Computed values

With r²SCAN, we obtain for Cd5TeS4 in I-4m2 a net magnetic moment of 0.00 μB per formula unit.
With r2SCAN+U, we obtain for LaW9O28 in P6mm a net magnetic moment of 1.08 μB per formula unit.
Calculations on Al3MnLi3O8 in R-3m, No. 166 with r2SCAN+U yield a net magnetic moment of 0.00 μB per formula unit.
Calculations on TiVO4 in Pnc2 with r²SCAN yield a net magnetic moment of 1.00 μB per formula unit.
With r²SCAN, we obtain for Na3SbS4 in I-43m a net magnetic moment of 0.00 μB per formula unit.
With r²SCAN, we obtain for V5CuFe4 in P4/mmm (remark: doubtful: it relaxed to a cell whose proportions differ from the given one's by over 8%) a net magnetic moment of 0.11 μB per formula unit.
Calculations on PdPtFe2 in I4/mmm, No. 139 with GGA-PBEsol (remark: another spin order may be lower) yield a net magnetic moment of 6.48 μB per formula unit.
Calculations on Sn2Au11Ba5Cs2 in R-3m, No. 166 with GGA-PBE yield a net magnetic moment of 0.85 μB per formula unit.
With r²SCAN, we obtain for Fe2TaZr in P4/mmm, No. 123 (remark: other calculations of this phase find no net moment) a net magnetic moment of 1.38 μB per formula unit.
Calculations on Bi8Sm3LaO18 in P2, No. 3 with r²SCAN (remark: 4f moments left out) yield a net magnetic moment of 0.00 μB per formula unit.
Calculations on γ-tungsten trioxide with r2SCAN+rVV10 yield a net magnetic moment of 0.00 μB per formula unit.
With r²SCAN, we obtain for WCo3N4 in Pmn2_1, No. 31 a net magnetic moment of 0.00 μB per formula unit.
With r²SCAN, we obtain for CdCl2-type CoCl2 in R-3m (remark: in its own antiferromagnetic order) a net magnetic moment of 0.00 μB per formula unit.
With r²SCAN, we obtain for PbY3C in Pm-3m, No. 221 a net magnetic moment of 0.00 μB per formula unit.
Calculations on Bi7AlPd16 in P4/mmm, No. 123 with r²SCAN yield a net magnetic moment of 0.00 μB per formula unit.
Calculations on ZnNiFe in I4mm, No. 107 with r²SCAN yield a net magnetic moment of 3.1 μB per formula unit.
With r2SCAN+U, we obtain for Cu2FeF9 in P-3m1 a net magnetic moment of 0.00 μB per formula unit.
With r2SCAN+U+rVV10, we obtain for TlCu(SO4)(OH) in P21/m (remark: the magnetic order is undecided) a net magnetic moment of 1.00 μB per formula unit.
Calculations on Eu4SSe2Te in Cmmm with WC (remark: another spin order may be lower) yield a net magnetic moment of 27.82 μB per formula unit.
With r²SCAN, we obtain for NpBa2Na3O6 in C2/m, No. 12 a net magnetic moment of 2.00 μB per formula unit.
With r²SCAN, we obtain for NiCaGe in P2_13, No. 198 a net magnetic moment of 0.00 μB per formula unit.
Calculations on ReBa2LiN4 in P2_1/m, No. 11 with r²SCAN yield a net magnetic moment of 0.00 μB per formula unit.
Calculations on Bi2SeS2 in R-3m, No. 166 with r2SCAN+rVV10 yield a net magnetic moment of 0.00 μB per formula unit.
Calculations on PbGa2UBr8 in P2/m with r2SCAN+U yield a net magnetic moment of 2.00 μB per formula unit.